Simulation summary

When LaPdAu [Cmcm] is calculated with DFT (r2SCAN), the C_abs/V of a small sphere in water (400–700 nm) is 18 μm²/μm³ and the C_abs/V of a small sphere in water (700–1350 nm) is 7.1 μm²/μm³. We ran DFT (r2SCAN) on Ba3CaAg4 [P4/mmm] and found that its C_abs/V of a small sphere in water (400–700 nm) is 24 μm²/μm³ and its C_abs/V of a small sphere in water (700–1350 nm) is 15 μm²/μm³. When Ag3SiSe4 [I-42m] is calculated with r²SCAN+rVV10, the C_abs/V of a small sphere in water (400–700 nm) is 4.7 μm²/μm³ and the C_abs/V of a small sphere in water (700–1350 nm) is 16 μm²/μm³. When Sc2Mg2CuAu2Zn [P-4m2] is calculated with DFT (r2SCAN), the C_abs/V of a small sphere in water (400–700 nm) is 28 μm²/μm³ and the C_abs/V of a small sphere in water (700–1350 nm) is 4.3 μm²/μm³. When Ba3Tl4Sb4 [Immm] is calculated with r²SCAN+rVV10, the C_abs/V of a small sphere in water (400–700 nm) is 13 μm²/μm³ and the C_abs/V of a small sphere in water (700–1350 nm) is 5.1 μm²/μm³. When Ti4MnIr [P4/mmm] is calculated with DFT (r2SCAN), the C_abs/V of a small sphere in water (400–700 nm) is 11 μm²/μm³ and the C_abs/V of a small sphere in water (700–1350 nm) is 4.4 μm²/μm³. When Sc6Ge2SeS3 [C2/m] is calculated with DFT (r2SCAN), the C_abs/V of a small sphere in water (400–700 nm) is 19 μm²/μm³ and the C_abs/V of a small sphere in water (700–1350 nm) is 9.7 μm²/μm³. We ran DFT (r2SCAN) on Sc3Mg2Cu3 [Immm] and found that its C_abs/V of a small sphere in water (400–700 nm) is 27 μm²/μm³ and its C_abs/V of a small sphere in water (700–1350 nm) is 6.1 μm²/μm³. We ran DFT (r2SCAN) on Hf2TiPd2Al5 [P4/mbm] and found that its C_abs/V of a small sphere in water (400–700 nm) is 15 μm²/μm³ and its C_abs/V of a small sphere in water (700–1350 nm) is 4.5 μm²/μm³. When Ta4CrRu3 [P4/mmm] is calculated with DFT (r2SCAN), the C_abs/V of a small sphere in water (400–700 nm) is 9.1 μm²/μm³ and the C_abs/V of a small sphere in water (700–1350 nm) is 4.4 μm²/μm³. When Ca2IrPd3Si4 [P-4m2] is calculated with DFT (r2SCAN), the C_abs/V of a small sphere in water (400–700 nm) is 27 μm²/μm³ and the C_abs/V of a small sphere in water (700–1350 nm) is 4.9 μm²/μm³. We ran DFT (r2SCAN) on Ba2Mg15Ag2 [R-3m] and found that its C_abs/V of a small sphere in water (400–700 nm) is 15 μm²/μm³ and its C_abs/V of a small sphere in water (700–1350 nm) is 3.7 μm²/μm³. When Pd3Cu [I4/mmm] is calculated with DFT (r2SCAN), the C_abs/V of a small sphere in water (400–700 nm) is 17 μm²/μm³ and the C_abs/V of a small sphere in water (700–1350 nm) is 3.3 μm²/μm³. When SrPt3In2 [P6/mmm] is calculated with DFT (r2SCAN), the C_abs/V of a small sphere in water (400–700 nm) is 28 μm²/μm³ and the C_abs/V of a small sphere in water (700–1350 nm) is 4.0 μm²/μm³. We ran DFT (r2SCAN) on LaNi4Pt [Cmmm] and found that its C_abs/V of a small sphere in water (400–700 nm) is 15 μm²/μm³ and its C_abs/V of a small sphere in water (700–1350 nm) is 4.0 μm²/μm³. We ran DFT (r2SCAN) on Zr4GaC3 [P6_3/mmc] and found that its C_abs/V of a small sphere in water (400–700 nm) is 16 μm²/μm³ and its C_abs/V of a small sphere in water (700–1350 nm) is 5.4 μm²/μm³. When Pd8CuAl2 [C2/m] is calculated with DFT (r2SCAN), the C_abs/V of a small sphere in water (400–700 nm) is 19 μm²/μm³ and the C_abs/V of a small sphere in water (700–1350 nm) is 4.5 μm²/μm³. We ran r²SCAN+rVV10 on La2YHfAs4 [P2/m] and found that its C_abs/V of a small sphere in water (400–700 nm) is 11 μm²/μm³ and its C_abs/V of a small sphere in water (700–1350 nm) is 5.5 μm²/μm³. We ran DFT (r2SCAN) on TaFe4Cu [F-43m] and found that its C_abs/V of a small sphere in water (400–700 nm) is 13 μm²/μm³ and its C_abs/V of a small sphere in water (700–1350 nm) is 3.8 μm²/μm³. When Pd6PtCu5 [P2/m] is calculated with DFT (r2SCAN), the C_abs/V of a small sphere in water (400–700 nm) is 19 μm²/μm³ and the C_abs/V of a small sphere in water (700–1350 nm) is 3.7 μm²/μm³. When La2PdCuGe2 [P-6m2] is calculated with DFT (r2SCAN), the C_abs/V of a small sphere in water (400–700 nm) is 20 μm²/μm³ and the C_abs/V of a small sphere in water (700–1350 nm) is 6.0 μm²/μm³. We ran r²SCAN+rVV10 on Sr3Rh2Sb4 [C2/m] and found that its C_abs/V of a small sphere in water (400–700 nm) is 19 μm²/μm³ and its C_abs/V of a small sphere in water (700–1350 nm) is 5.7 μm²/μm³. We ran DFT (r2SCAN) on Ni2Rh4IrPt [P4/mmm] and found that its C_abs/V of a small sphere in water (400–700 nm) is 8.1 μm²/μm³ and its C_abs/V of a small sphere in water (700–1350 nm) is 1.8 μm²/μm³. We ran DFT (r2SCAN) on Ti5P3 [P6_3/mcm] and found that its C_abs/V of a small sphere in water (400–700 nm) is 18 μm²/μm³ and its C_abs/V of a small sphere in water (700–1350 nm) is 4.4 μm²/μm³. When Y2Pd6Si [Fm-3m] is calculated with DFT (r2SCAN), the C_abs/V of a small sphere in water (400–700 nm) is 17 μm²/μm³ and the C_abs/V of a small sphere in water (700–1350 nm) is 7.8 μm²/μm³. We ran DFT (r2SCAN) on Sc2AuZn3 [Pmm2] and found that its C_abs/V of a small sphere in water (400–700 nm) is 24 μm²/μm³ and its C_abs/V of a small sphere in water (700–1350 nm) is 6.0 μm²/μm³. We ran DFT (r2SCAN) on TiNbMo [I4mm] and found that its C_abs/V of a small sphere in water (400–700 nm) is 11 μm²/μm³ and its C_abs/V of a small sphere in water (700–1350 nm) is 4.3 μm²/μm³. We ran DFT (r2SCAN) on LaCu5P3 [Cmcm] and found that its C_abs/V of a small sphere in water (400–700 nm) is 12 μm²/μm³ and its C_abs/V of a small sphere in water (700–1350 nm) is 5.0 μm²/μm³. We ran DFT (r2SCAN) on TiTaV4 [F-43m] and found that its C_abs/V of a small sphere in water (400–700 nm) is 10 μm²/μm³ and its C_abs/V of a small sphere in water (700–1350 nm) is 3.7 μm²/μm³. When RbBaAg2Te4 [I4mm] is calculated with r²SCAN+rVV10, the C_abs/V of a small sphere in water (400–700 nm) is 19 μm²/μm³ and the C_abs/V of a small sphere in water (700–1350 nm) is 12 μm²/μm³. When BaScF6 [R-3m] is calculated with DFT (r2SCAN), the C_abs/V of a small sphere in water (400–700 nm) is 0.54 μm²/μm³ and the C_abs/V of a small sphere in water (700–1350 nm) is 12 μm²/μm³. We ran DFT (r2SCAN) on Ti2Pt2In [P4/mbm] and found that its C_abs/V of a small sphere in water (400–700 nm) is 14 μm²/μm³ and its C_abs/V of a small sphere in water (700–1350 nm) is 4.0 μm²/μm³.